Computed values

- La5YIn6 [#71]: r2SCAN imaginary part of the dielectric constant due to interband transitions at 0.5 eV 24, imaginary part of the dielectric constant due to interband transitions at 0.75 eV 34, imaginary part of the dielectric constant due to interband transitions at 1 eV 50, imaginary part of the dielectric constant due to interband transitions at 1.25 eV 43, imaginary part of the dielectric constant due to interband transitions at 1.5 eV 33, imaginary part of the dielectric constant due to interband transitions at 2 eV 22
- Ni7AlSi2 [#139]: r2SCAN imaginary part of the dielectric constant due to interband transitions at 0.5 eV 126, imaginary part of the dielectric constant due to interband transitions at 0.75 eV 52, imaginary part of the dielectric constant due to interband transitions at 1 eV 56, imaginary part of the dielectric constant due to interband transitions at 1.25 eV 43, imaginary part of the dielectric constant due to interband transitions at 1.5 eV 32, imaginary part of the dielectric constant due to interband transitions at 2 eV 17
- Ca2MgCu4Si3 [#115]: r2SCAN imaginary part of the dielectric constant due to interband transitions at 0.5 eV 56, imaginary part of the dielectric constant due to interband transitions at 0.75 eV 34, imaginary part of the dielectric constant due to interband transitions at 1 eV 22, imaginary part of the dielectric constant due to interband transitions at 1.25 eV 18, imaginary part of the dielectric constant due to interband transitions at 1.5 eV 16, imaginary part of the dielectric constant due to interband transitions at 2 eV 9.0
- MgRhAl11 [C2/m]: r2SCAN imaginary part of the dielectric constant due to interband transitions at 3 eV 14, imaginary part of the dielectric constant due to interband transitions at 5 eV 4.0
- Zr8Ag [#139]: r2SCAN imaginary part of the dielectric constant due to interband transitions at 0.5 eV 99, imaginary part of the dielectric constant due to interband transitions at 0.75 eV 68, imaginary part of the dielectric constant due to interband transitions at 1 eV 46, imaginary part of the dielectric constant due to interband transitions at 1.25 eV 30, imaginary part of the dielectric constant due to interband transitions at 1.5 eV 22, imaginary part of the dielectric constant due to interband transitions at 2 eV 16
- NaCl-type GdTe: r2SCAN+rVV10 imaginary part of the dielectric constant due to interband transitions at 0.5 eV 5.0, imaginary part of the dielectric constant due to interband transitions at 0.75 eV 19, imaginary part of the dielectric constant due to interband transitions at 1 eV 28, imaginary part of the dielectric constant due to interband transitions at 1.25 eV 18, imaginary part of the dielectric constant due to interband transitions at 1.5 eV 7.9, imaginary part of the dielectric constant due to interband transitions at 2 eV 3.2
- Y2Rh5Zn2In [#127]: r2SCAN imaginary part of the dielectric constant due to interband transitions at 3 eV 11, imaginary part of the dielectric constant due to interband transitions at 5 eV 8.1
- La2Rh3Si5 [#72]: r2SCAN imaginary part of the dielectric constant due to interband transitions at 0.5 eV 64, imaginary part of the dielectric constant due to interband transitions at 0.75 eV 43, imaginary part of the dielectric constant due to interband transitions at 1 eV 30, imaginary part of the dielectric constant due to interband transitions at 1.25 eV 23, imaginary part of the dielectric constant due to interband transitions at 1.5 eV 17, imaginary part of the dielectric constant due to interband transitions at 2 eV 13
- La7Mg [#225]: r2SCAN imaginary part of the dielectric constant due to interband transitions at 0.5 eV 138, imaginary part of the dielectric constant due to interband transitions at 0.75 eV 94, imaginary part of the dielectric constant due to interband transitions at 1 eV 76, imaginary part of the dielectric constant due to interband transitions at 1.25 eV 45, imaginary part of the dielectric constant due to interband transitions at 1.5 eV 35, imaginary part of the dielectric constant due to interband transitions at 2 eV 20
- Y3Ni6Si2 [Im-3m]: r2SCAN imaginary part of the dielectric constant due to interband transitions at 3 eV 12, imaginary part of the dielectric constant due to interband transitions at 5 eV 6.9
- TaMoGaC [P-3m1]: r2SCAN imaginary part of the dielectric constant due to interband transitions at 0.5 eV 47, imaginary part of the dielectric constant due to interband transitions at 0.75 eV 33, imaginary part of the dielectric constant due to interband transitions at 1 eV 27, imaginary part of the dielectric constant due to interband transitions at 1.25 eV 33, imaginary part of the dielectric constant due to interband transitions at 1.5 eV 25, imaginary part of the dielectric constant due to interband transitions at 2 eV 15
- Sc2AuAl [P4/mmm]: r2SCAN imaginary part of the dielectric constant due to interband transitions at 3 eV 9.3, imaginary part of the dielectric constant due to interband transitions at 5 eV 8.2
- Sc3Rh4In [#166]: r2SCAN imaginary part of the dielectric constant due to interband transitions at 3 eV 8.9, imaginary part of the dielectric constant due to interband transitions at 5 eV 14
- CaPd2P2 [P4/mmm]: r2SCAN imaginary part of the dielectric constant due to interband transitions at 0.5 eV 50, imaginary part of the dielectric constant due to interband transitions at 0.75 eV 44, imaginary part of the dielectric constant due to interband transitions at 1 eV 17, imaginary part of the dielectric constant due to interband transitions at 1.25 eV 12, imaginary part of the dielectric constant due to interband transitions at 1.5 eV 11, imaginary part of the dielectric constant due to interband transitions at 2 eV 9.8
- TiNbCuAu [#99]: r2SCAN imaginary part of the dielectric constant due to interband transitions at 0.5 eV 45, imaginary part of the dielectric constant due to interband transitions at 0.75 eV 31, imaginary part of the dielectric constant due to interband transitions at 1 eV 26, imaginary part of the dielectric constant due to interband transitions at 1.25 eV 23, imaginary part of the dielectric constant due to interband transitions at 1.5 eV 26, imaginary part of the dielectric constant due to interband transitions at 2 eV 32
- NdMnGe [#129]: r2SCAN imaginary part of the dielectric constant due to interband transitions at 0.5 eV 8.3, imaginary part of the dielectric constant due to interband transitions at 0.75 eV 26, imaginary part of the dielectric constant due to interband transitions at 1 eV 23, imaginary part of the dielectric constant due to interband transitions at 1.25 eV 22, imaginary part of the dielectric constant due to interband transitions at 1.5 eV 21, imaginary part of the dielectric constant due to interband transitions at 2 eV 22
- CeMnNi4 [#216]: r2SCAN imaginary part of the dielectric constant due to interband transitions at 3 eV 14, imaginary part of the dielectric constant due to interband transitions at 5 eV 9.3
- YGa5Al [#123]: r2SCAN imaginary part of the dielectric constant due to interband transitions at 3 eV 13, imaginary part of the dielectric constant due to interband transitions at 5 eV 6.4
- As8Te3 [#166]: r2SCAN+rVV10 imaginary part of the dielectric constant due to interband transitions at 3 eV 19, imaginary part of the dielectric constant due to interband transitions at 5 eV 5.9
- Ag4Zn3Al [#139]: r2SCAN imaginary part of the dielectric constant due to interband transitions at 0.5 eV 47, imaginary part of the dielectric constant due to interband transitions at 0.75 eV 12, imaginary part of the dielectric constant due to interband transitions at 1 eV 5.2, imaginary part of the dielectric constant due to interband transitions at 1.25 eV 5.9, imaginary part of the dielectric constant due to interband transitions at 1.5 eV 16, imaginary part of the dielectric constant due to interband transitions at 2 eV 15
- La5Mg2Ru3 [#199]: r2SCAN imaginary part of the dielectric constant due to interband transitions at 3 eV 17, imaginary part of the dielectric constant due to interband transitions at 5 eV 6.0
- CoPd8 [#139]: r2SCAN imaginary part of the dielectric constant due to interband transitions at 3 eV 10, imaginary part of the dielectric constant due to interband transitions at 5 eV 5.1
- La2Pt3AuAs4 [#115]: r2SCAN imaginary part of the dielectric constant due to interband transitions at 0.5 eV 44, imaginary part of the dielectric constant due to interband transitions at 0.75 eV 40, imaginary part of the dielectric constant due to interband transitions at 1 eV 32, imaginary part of the dielectric constant due to interband transitions at 1.25 eV 24, imaginary part of the dielectric constant due to interband transitions at 1.5 eV 18, imaginary part of the dielectric constant due to interband transitions at 2 eV 15
- Ag5Zn4In [P4/mmm]: r2SCAN imaginary part of the dielectric constant due to interband transitions at 0.5 eV 72, imaginary part of the dielectric constant due to interband transitions at 0.75 eV 26, imaginary part of the dielectric constant due to interband transitions at 1 eV 11, imaginary part of the dielectric constant due to interband transitions at 1.25 eV 10, imaginary part of the dielectric constant due to interband transitions at 1.5 eV 15, imaginary part of the dielectric constant due to interband transitions at 2 eV 17